Computed values

At the r2SCAN+rVV10 level, Pm-3m SrMnO3(100) on Pnnm FeP2(101) shows a work of separation of 2.78 J/m², a shortest distance across of 1.63 Å and an interface dipole of 1.00 eV. At the r2SCAN+SOC level, electrons in Pb(SeO<sub>3</sub>)<sub>2</sub> (P2<sub>1</sub>/c, no. 14) shows a Seebeck coefficient at 300 K (doping 1e+18 per cm³) of -529 μV/K, a Seebeck coefficient at 300 K (doping 1e+19 per cm³) of -333 μV/K, a Seebeck coefficient at 300 K (doping 1e+20 per cm³) of -154 μV/K and a Seebeck coefficient at 300 K (doping 1e+21 per cm³) of -41 μV/K. According to r²SCAN, Ag<sub>6</sub>In<sub>2</sub>Al (C2/c, no. 15) has a states at the Fermi level per eV per atom of its element (Ag 4d) of 0.051, a states at the Fermi level per eV per atom of its element (In 5s) of 0.16, a states at the Fermi level per eV per atom of its element (In 5p) of 0.40 and a states at the Fermi level per eV per atom of its element (Al 3p) of 0.39. At the r²SCAN level, 6H-perovskite Ba3ErRu2O9 shows a vibrational free energy (50 K) of 55 meV/atom, a vibrational free energy (100 K) of 52 meV/atom, a vibrational free energy (200 K) of 39 meV/atom, a vibrational free energy (298 K) of 17 meV/atom, a vibrational free energy (600 K) of -87 meV/atom and a vibrational free energy (1000 K) of -282 meV/atom. At the r2SCAN+rVV10 level, Ba<sub>5</sub>PtSe<sub>4</sub> (I4/mmm, no. 139) (at a temperature of 600 K) shows a lattice thermal conductivity of 1.8 W/(m K), an isotopically pure lattice thermal conductivity of 1.8 W/(m K), a lattice thermal conductivity in 100 nm grains of 1.5 W/(m K), a lattice thermal diffusivity of 1.6 mm²/s, an isochoric heat capacity of 1.17 MJ/(m³ K) and a heat capacity weighted anharmonic linewidth percent of frequency of 3.2. According to r²SCAN, the (110) surface of antiperovskite Ca3BiN (Pm-3m) (ending in half a plane of Ca over CaBiN) has a surface energy of 1.0 J/m². According to r²SCAN, Zr2NiPtSn2 (Pm) has a volume of 20 Å³ per atom. At the r²SCAN level, VW<sub>8</sub>In (R3m, no. 160) (remark: 47% if the elements aren't told apart) shows a share of the equilibrium shape on its main form of face of 35 %. According to r²SCAN, DyNiAl<sub>4</sub> (Cmcm, no. 63) has a resistivity times mean free path along worst axis of 32.7 ×10⁻¹⁶ Ω m². At the r²SCAN level, V<sub>12</sub>FeSi<sub>3</sub> (Pmmm, no. 47) shows a magnetisation of 0.024 T and a spin polarisation at Fermi level of -11 %. At the r²SCAN level, BaCa<sub>3</sub>Rh (P1, no. 1) shows an energy of formation of -0.2 eV per atom. According to r2SCAN+rVV10, HgZnTe<sub>2</sub> (Pmn2<sub>1</sub>, no. 31) has a highest phonon frequency of 191 cm-1, a highest longitudinal phonon frequency at gamma of 191 cm-1, a mean phonon frequency of 105 cm-1, a Debye temperature of the mean phonon frequency of 201 K, a widest phonon gap of 6 cm-1 and a zero point energy of 19.5 meV/atom.